Simulation summary

r2SCAN predicts that Mn3B (I-4) has an energy above the convex hull of 88 meV/atom, a cohesive energy of 4.12 eV atom⁻¹, a DOS(EF) of 0.46 per eV per atom, a bare electronic specific heat coefficient γ of 4.36 mJ/(mol K²) and a density ρ of 7.14 g/cm^3.
r2SCAN predicts that Sc3Rh2PdGa3 (P-62m) has an energy above the convex hull of 33 meV/atom, a cohesive energy of 4.85 eV atom⁻¹, a DOS(EF) of 0.60 per eV per atom, a bare electronic specific heat coefficient γ of 12.69 mJ/(mol K²) and a density ρ of 7.18 g/cm^3.